First-principles data

compound & space group & functional & result \\
\hline
TiNbSbO$_{6}$ & P$\bar{1}$ & HSE06 hybrid DFT & volume of the conventional unit cell (Z = 2) 220.9 Å³; volume per atom 12.27 Å³ \\
Sr3SnTiO7 & I4mm & rigid-ion Morse (force field) & cell volume (Z = 2) 331.0 Å³ \\
Cd$_{6}$ZnS$_{7}$ & Cm & DFT (PBEsol) & volume of the conventional unit cell (Z = 2) 669.7 Å³; volume per atom 23.92 Å³ \\
Cu$_{4}$In$_{3}$Sn$_{3}$Sb$_{2}$ & Cm & r2SCAN meta-GGA & volume of the conventional unit cell (Z = 2) 526.4 Å³ \\
SrBaZr2O6 & Amm2 & DFT (PBE) & conventional cell volume (20 atoms) 297.0 Å³; volume per atom 14.85 Å³ \\
potassium manganese phosphate (KMnPO$_{4}$) & P$\bar{1}$ & r2SCAN+U & unit cell volume (Z = 4) 419.2 Å³ \\
Zr$_{2}$N$_{2}$Se & P6$_{3}$/mmc & r2SCAN+rVV10 & unit cell volume (Z = 2) 152.0 Å³ \\
TlIn$_{4}$S$_{5}$Br & Pmn2$_{1}$ & r2SCAN+rVV10 & conventional cell volume 536.4 Å³; number of atoms in the cell 22; volume per atom 24.38 Å³ \\
LiHB2O4 & P21 & r2SCAN meta-GGA & volume of the unit cell 114.4 Å³; number of formula units Z 2 \\
Co$_{2}$GaGe & Fm$\bar{3}$m & r2SCAN meta-GGA & conventional cell volume 188.5 Å³; number of atoms in the cell 16 \\
NbFeSb & F-43m & DFT (PBEsol) & volume of the conventional unit cell (Z = 4) 204.2 Å³ \\
VHfTaC3 & Imm2 & r2SCAN meta-GGA & unit-cell volume (Z = 2) 130.6 Å³; volume per atom 10.88 Å³ \\
c-silicon & - & SCC-DFTB (tight binding) & unit-cell volume (8 atoms) 162.7 Å³; volume per atom 20.34 Å³ \\
FeCoGa & P63/mmc & MACE-MPA-0 (machine-learned potential) & cell volume V (Z = 2) 73.48 Å³ \\
SrAl$_{2}$ZrO$_{6}$ & P4/mmm & SevenNet-0 (machine-learned potential) & volume of the conventional unit cell (10 atoms) 103.8 Å³; volume per atom 10.38 Å³ \\
KGaSb$_{2}$ & P4$_{2}$/mnm & r2SCAN+rVV10 & conventional cell volume 525.1 Å³; number of formula units Z 4 \\